DFT results

CrB-type NbB (Cmcm) was studied in r2SCAN meta-GGA, where its rms displacement at 298 K (Nb, a) equals 0.045 Å, its rms displacement at 298 K (Nb, b) equals 0.044 Å, its rms displacement at 298 K (Nb, c) equals 0.042 Å, its rms displacement at 298 K (B, a) equals 0.060 Å, its rms displacement at 298 K (B, b) equals 0.064 Å and its rms displacement at 298 K (B, c) equals 0.060 Å. VPd2Pt5 (Pbam) was studied in r2SCAN meta-GGA, where its states at the Fermi level equals 0.96 per eV per atom. Within r2SCAN+D3(BJ)-ATM, CuGe₃As₄ (Pmn2₁, #31) (remark: doubtful: it includes the strain energy of another functional's geometry) is found to have an energy of formation of 0.02 eV/atom. Within r2SCAN meta-GGA, Ga₁₅MnAs₁₅Se (Cm, #8) is found to have an energy of formation of -0.32 eV/atom. zirconium thallium carbide MAX phase was studied in r2SCAN meta-GGA (remark: metallic, and in good metals electrons carry most of the heat), where its electronic thermal conductivity by Wiedemann Franz at 300 K equals 49 W/(m K), its bulk over shear modulus equals 1.52, its longitudinal sound speed equals 5.14 km/s, its transverse sound speed equals 3.04 km/s, its mean sound speed equals 3.37 km/s, its Debye temperature equals 379 K and its minimum lattice thermal conductivity equals 0.89 W/(m K). ordered Hf₀.₅Zr₁.₅N (Amm2, #38) was studied in r2SCAN+rVV10, where its density equals 8.39 g/cm³, its energy above competing phases equals 3 meV/atom, its cohesive energy equals 7.13 eV/atom and its states at Fermi level equals 0.41 per eV per atom. A bismuth interstitial in tetragonal scheelite bismuth vanadate was studied in r2SCAN with HSE06 band edges, where its emission width at 300 K (hole capture at charge +2) equals 0.61 eV. The (103) facet of Pd₂SrAs₂ (I4/mmm, #139) was studied in GGA-PBEsol, where its surface energy equals 0.68 J/m2. PtSbTe (Pmn2₁, #31) was studied in r2SCAN+rVV10, where its states at Fermi level with spin-orbit coupling equals 0.55 per eV per atom. Within r2SCAN meta-GGA, MgGe(SO4)3 (R3c) is found to have a calculated band gap of 3.62 eV. Within r2SCAN meta-GGA, the (101̄0) facet of SnInSr (P6₃/mmc, #194) (0.5 Sr (out of 2 Sr) termination above In (out of InSn), Sn (out of InSn), 1.5 Sr (out of 2 Sr) and InSn) is found to have a tensile surface stress averaged over directions of 0.9 N/m. MnIrZn2 (I4/mmm) was studied in r2SCAN meta-GGA, where its log moment slope with log volume equals 0.40 and its hydrostatic bulk modulus equals 161 GPa. NbLaNaKO₅ (P4/nmm, #129) was studied in r2SCAN meta-GGA, where its highest phonon frequency equals 856 cm-1, its highest longitudinal phonon frequency at gamma equals 856 cm-1, its mean phonon frequency equals 302 cm-1, its Debye temperature of the mean phonon frequency equals 579 K, its widest phonon gap equals 68 cm-1 and its zero point energy equals 56.2 meV/atom. In₂SrBa₂AsP₃ (Cm, #8) was studied in MACE-MPA-0+D3(BJ) (machine-learned potential), where its transverse speed of sound in a polycrystal equals 2.126 km/s and its elastic Debye temperature equals 231.8 K. Co₄Mn₂SiGe (P4/mmm, #123) ((001) biaxial strain, ε_∥ = +2%, ε_⊥ = 0) was studied in r2SCAN meta-GGA, where its calculated band gap equals 0.00 eV. Al₁₁PtCa (C2/m, #12) was studied in r2SCAN meta-GGA, where its states at Fermi level with spin-orbit coupling equals 0.37 per eV per atom and its cohesive energy with spin-orbit coupling equals 3.84 eV/atom. Beryllium-site aluminum in SnBeAg₂Se₄ (I4̄2m, #121) (growth conditions giving the lowest defect formation energy) was studied in r2SCAN+rVV10 with HSE06 band edges (remark: further charges may be stable), where its formation energy with Fermi level in mid gap equals 0.15 eV. Sc₂Se₂O₁₀Te (P2₁/c, #14) was studied in r2SCAN meta-GGA, where its energy above hull equals 21 meV/atom, its cohesive energy equals 4.81 eV/atom, its density equals 4.00 g/cm³ and its formation energy with spin-orbit coupling equals -1.887 eV/atom. SnLa₈Sb₅ (I4̄, #82) was studied in r2SCAN+rVV10 (remark: metallic, and in good metals electrons carry most of the heat), where its bulk over shear modulus equals 2.02, its longitudinal sound speed equals 3.81 km/s, its transverse sound speed equals 2.08 km/s, its mean sound speed equals 2.32 km/s, its Debye temperature equals 216 K and its minimum lattice thermal conductivity equals 0.43 W/(m K). MoYN₃ (Pmc2₁, #26) was studied in r2SCAN meta-GGA, where its electron density of states mass equals 1.6 m_e, its effective density of conduction states at 300 K equals 5.2e+19 per cm³, its distance to the next conduction band equals 0.76 eV, its hole mass equals 1.2 m_e, its hole density of states mass equals 1.3 m_e and its effective density of valence states at 300 K equals 3.7e+19 per cm³. Au₄Tl₂S₃ (Pmmn, #59) was studied in r2SCAN meta-GGA, where its nearest neighbours (Au–S) equals 2.32 Å and its nearest neighbours (Tl–S) equals 2.96 Å. Pb₂Cs₂TeSe₂ (C2/m, #12) was studied in r2SCAN shifted to the HSE06 gap with spin–orbit coupling, where its calculated onset above band gap equals 0.63 eV, its onset of direct absorption at 10 per μm equals 1.81 eV, its direct absorption at 589 nm equals 21 per μm and its efficiency of an ideal solar cell 0.5 μm thick by direct absorption equals 13.2 %. RuAl4Ni5 (P3m1) (on the lattice of RuCo4Ni5) was studied in AM05, where its net moment equals 0.16 μB/atom. Within r2SCAN+rVV10, AuLaSrTe₃ (Cmcm, #63) is found to have a band centre from the valence band top (filled shells, Te 5s) of -10.85 eV, an electrons per atom (filled shells, Te 5p) of 4.8 and a band centre from the valence band top (filled shells, Te 5p) of -2.31 eV.